Simulation summary

1. cubic MgS (F-43m), V(Mg): r2SCAN with HSE06 band edges emission FWHM at room temperature for electron capture in charge state -1 0.47 eV
2. Sn3S5Se (Cm): rVV10 lowest zone-center optical phonon frequency (negative if imaginary) 46.78 cm-1
3. tetragonal AlNi3Y2Ge4 (P-4m2): r2SCAN unscreened plasma energy of the conduction electrons 4.39 eV, minimum Drude plasma frequency over polarization directions 2.86 eV, lowest plasmon energy ħω_pl 16.56 eV, solar energy absorption of an opaque layer 46 %, daylight transmission at 10 nm thickness 27 %, width of the hyperbolic frequency range 0.00 eV
4. orthorhombic In4CoSr (Cmcm): r2SCAN Sr-site V_zz 2.96 ×10²¹ V/m², asymmetry parameter of the electric field gradient at Sr 0.20, magnitude of the Sr quadrupole coupling constant 21.9 MHz, frequency of the uppermost Sr NQR line 3.63 MHz, Co-site V_zz -1.51 ×10²¹ V/m², asymmetry parameter of the electric field gradient at Co 0.30
5. Bi2TeO6 (P212121), (010) surface: r2SCAN surface ionization potential (IP) 5.83 eV
6. trigonal Mo4Cr2Nb3 (P-3m1): MACE-MPA-0 (machine-learned potential) lowest zone-center optical phonon frequency (negative if imaginary) 124.2 cm-1
7. MnSbPoO6 (Cc): r2SCAN+U E_above_hull 25 meV atom⁻¹, mass density 7.07 g/cc, heat of formation with spin-orbit effects included -1.509 eV per atom
8. cubic SnPt4Ca (F-43m): r2SCAN absorptive part of the interband relative permittivity at 0.5 eV 72, absorptive part of the interband relative permittivity at 0.75 eV 25, absorptive part of the interband relative permittivity at 1 eV 37, absorptive part of the interband relative permittivity at 1.25 eV 51, absorptive part of the interband relative permittivity at 1.5 eV 26, absorptive part of the interband relative permittivity at 2 eV 33
9. RbLuO2 (R-3m), interstitial H: HSE06 ε(−1/+1) − E_v 3.55 eV, E_c − ε(−1/+1) 1.47 eV
10. rhombohedral ScRb2IO6 (R-3m): r2SCAN valence-band separation E_v1 − E_v2 0.42 eV
11. YZrCo4 (F-43m): r2SCAN absorptive part of the interband relative permittivity at 3 eV 19, absorptive part of the interband relative permittivity at 5 eV 6.2
12. tetragonal Ga2AuPtSr (P4/nmm): r2SCAN unscreened plasma energy of the conduction electrons 4.90 eV, minimum Drude plasma frequency over polarization directions 3.83 eV, lowest plasmon energy ħω_pl 11.96 eV, −ε_1/ε_2 at 633 nm 0.74, solar energy absorption of an opaque layer 31 %, daylight transmission at 10 nm thickness 29 %